DFT results

Li$_{4}$Dy$_{3}$YS$_{8}$ (R-3m)
functional: DFT (r2SCAN)
ΔH$_{f}$: -2.12 eV/atom